First-principles data

## Li3IrO4 (P-1), neutral oxygen vacancy (next to 1 Ir and 5 Li), 32-atom cell, μi = μi(pure element)
LAK results
remark: doubtful: it includes the strain energy of another functional's geometry
formation energy E_f: 3.7 eV

## Mg3Ga2GeO8 (Cm), neutral oxygen vacancy (site 1 of 8), 28-atom cell, μi = μi(pure element)
HSE results
formation energy E_f: 4.5 eV

## Ba2Au3Sn4Ge (P-4m2), neutral germanium antisite on the tin site (site 1 of 3), 30-atom cell, μi = μi(pure element)
BEEF-vdW results
remark: doubtful: it includes the strain energy of another functional's geometry
formation energy E_f: 0.2 eV

## Y3Ru4Si12 (Cmce), neutral ruthenium vacancy, 8f site at (0, 0.13, 0.63), Ru-rich conditions
r²SCAN results
formation energy E_f: 3.3 eV

## CdIn2GeN4 (I-42m), neutral Cd vacancy, 32-atom cell, from the pure elements
MACE-MPA-0 (machine-learned potential) results
formation energy E_f: 3.0 eV

## CdAl4P4Se (R3m), neutral selenium vacancy, Se-rich
r²SCAN results
formation energy E_f: 2.2 eV

## BaBAsO5 (P3_121), neutral barium vacancy, Ba-rich
r²SCAN results
formation energy E_f: 11.4 eV

## Ga4Al4As7Sb (Cm), neutral aluminum vacancy (site 4 of 4), 32-atom cell, μi = μi(pure element)
MACE-MPA-0 (machine-learned potential) results
formation energy E_f: 3.0 eV

## CuZn2AlS4 (I-42m), neutral Cu vacancy, Cu-rich
r²SCAN results
formation energy E_f: 0.9 eV

## Sn7Ge4Si (P3m1), neutral native germanium interstitial, 36-atom cell, μi = μi(pure element)
r²SCAN results
formation energy E_f: 2.7 eV

## K2PtTe2 (C2/m), neutral platinum vacancy, 35-atom cell, μi = μi(pure element)
LDA results
remark: doubtful: it includes the strain energy of another functional's geometry
formation energy E_f: 1.9 eV

## ScTaRuIr (F-43m), neutral tantalum vacancy, 32-atom cell, μi = μi(pure element)
r²SCAN results
formation energy E_f: 0.8 eV